Br₁₀Ca₅F₁₀GaRb₉ [I4, no. 79] / derived from HSE06, and from the study of self-trapping (r2SCAN+rVV10, with the carrier's self-interaction removed), with any spin-orbit correction / computed energy gap, corrected for any spin-orbit coupling, minus the depth of the self-trapped hole (STH) state measured from the VBM: 2.30 eV